Calculated properties

crystal	symmetry	theory	remark	result
CrCo5	P4/mmm	r2SCAN	another spin order may be lower	total spin moment 8.80 μB per formula unit
LiLuO2	Pnma	r2SCAN	-	magnetic moment per formula unit 0.00 μB
V2SiO4	Imma	r²SCAN+U	-	net moment 0.00 μB/formula unit
AlRhO3	R-3	r2SCAN	-	magnetic moment 0.00 μB per formula unit
La2MgCo	C2/m	r2SCAN	-	magnetic moment 0.00 μB/formula unit
Mo2Ag2CoAl3	P4mm	HSE06	another spin order may be lower	total spin moment 3.19 μB/formula unit
Ni3Fe	I4/mmm	PBE	-	total spin moment per formula unit 4.58 μB
BaCaPBr	R3m	r²SCAN+rVV10	-	total magnetic moment per formula unit 0.00 μB